DFT results

Ba4N2FI [R-3m, rhombohedral] by r2SCAN-L -> unit cell volume (hexagonal axes) 647.8 Å³, number of formula units Z 3
Ba3Sb2P4 [C2/c] by DFT-PBEsol -> unit cell volume (36 atoms) 1095 Å³
ordered AgGaTe1.5S0.5 [C2, monoclinic] by r2SCAN+rVV10 -> unit cell volume 441.9 Å³, number of atoms in the cell 16
TiMo2S2Se4 [P-3m1, trigonal] by r2SCAN+rVV10 -> unit cell volume (9 atoms) 179.7 Å³
TaLa2LiO6 [R-3, rhombohedral] by MACE-MPA-0 (machine-learned potential) -> unit cell volume (hexagonal axes) 389.5 Å³, number of atoms in the cell 30
In3MgCo4 [P4/mmm, tetragonal] by DFT (r2SCAN) -> unit cell volume (8 atoms) 114.9 Å³
Al24CrTi7 [P4/mmm, tetragonal] by DFT (r2SCAN) -> unit cell volume 497.0 Å³, number of formula units Z 1
NbTiZr2Ba4O12 [I4/mmm, tetragonal] by SevenNet-0 (machine-learned potential) -> unit cell volume 583.4 Å³, number of formula units Z 2
Zr4CP3 [Pm-3m] by MS0 -> unit cell volume 137.6 Å³, number of atoms in the cell 8
VHfO4 [Cmmm, orthorhombic] by DFT-PBEsol -> unit cell volume (12 atoms) 132.5 Å³
PaCsCl6 [F-43m, cubic] by r2SCAN+rVV10 -> unit cell volume 1129 Å³, number of atoms in the cell 32
Li3CsI4 [Cmcm, orthorhombic] by DFT (r2SCAN) -> unit cell volume 1129 Å³, number of formula units Z 4, volume per atom 35.28 Å³
SrRhGaO6 [P312] by PET-OMat-S (machine-learned potential) -> unit cell volume 126.4 Å³, number of formula units Z 1
NaH [F-43m] by r2SCAN+rVV10 -> unit cell volume (8 atoms) 138.6 Å³, volume per atom 17.32 Å³
InGaPBi [P3m1, trigonal] by RPBE -> unit cell volume (Z = 1) 123.2 Å³
Mo4Bi7YO24 [P1, triclinic] by DFT (r2SCAN) -> unit cell volume (36 atoms) 501.8 Å³, volume per atom 13.94 Å³
NbMnBe [Cmcm] by DFT (r2SCAN) -> unit cell volume (24 atoms) 311.0 Å³
RhMnCaP2 [I-4m2, tetragonal] by DFT-PBEsol -> unit cell volume 149.2 Å³, number of atoms in the cell 10, volume per atom 14.92 Å³
RuCoKCl6 [C2, monoclinic] by r2SCAN+U+rVV10 -> unit cell volume (Z = 2) 459.2 Å³, volume per atom 25.51 Å³
Cu2GeSeS2 [Imm2, orthorhombic] by DFT (r2SCAN) -> unit cell volume (Z = 2) 232.1 Å³
YScC [P2/m] by PET-MAD-S 1.6 (machine-learned potential) -> unit cell volume (Z = 2) 122.8 Å³
Sr4SbAs [Cmcm] by DFT-PBEsol -> unit cell volume 813.6 Å³, number of formula units Z 4
Li2TaAsO6 [R3] by DFT-PBE -> unit cell volume (hexagonal axes) 294.7 Å³, number of formula units Z 3
YF3 [Pm-3m, cubic] by DFT-PBE -> unit cell volume (4 atoms) 83.79 Å³
Cu9Ni4Sc11 [Cmmm, orthorhombic] by DFT (r2SCAN) -> unit cell volume 780.0 Å³, number of atoms in the cell 48
ScF3 [P-3m1, trigonal] by DFT-PBEsol (remark: doubtful) -> unit cell volume (Z = 1) 47.65 Å³
Zn2Au2YMg [P-3m1, trigonal] by SCAN+rVV10 -> unit cell volume (6 atoms) 109.7 Å³, volume per atom 18.29 Å³
AuIrRu2Mg4 [C2/m, monoclinic] by DFT (r2SCAN) -> unit cell volume 244.2 Å³, number of atoms in the cell 16
AlIn5P4As2 [P3m1, trigonal] by GFN1-xTB (tight binding) -> unit cell volume 319.9 Å³, number of formula units Z 1
RhRaF5 [Immm, orthorhombic] by DFT (r2SCAN) -> unit cell volume (14 atoms) 210.1 Å³
ordered K3.5Na0.5ZnO3 [P-1, triclinic] by DFT (r2SCAN) -> unit cell volume (32 atoms) 595.2 Å³
Na4GaCl5 [C2/m] by r2SCAN+rVV10 -> unit cell volume (20 atoms) 454.0 Å³